Calculated properties

amorphous WO3, N on O's site, mean over sites | r2SCAN (remark: the same calculation in HSE06 failed its lab check; a learned potential made the glass) | (+/0) CTL above the VBM 2.02 eV | (0/-) CTL above the VBM 1.15 eV | (+/-) CTL above the VBM 1.58 eV
ferroelectric orthorhombic hafnium oxide, complex formed by a substitutional strontium impurity at the hafnium site and a substitutional yttrium impurity at the hafnium site | HSE06 (remark: the host may rearrange around Sr_Hf–Y_Hf(+1)) | (+/0) CTL above the VBM 0.64 eV | (+/0) CTL below the CBM 5.44 eV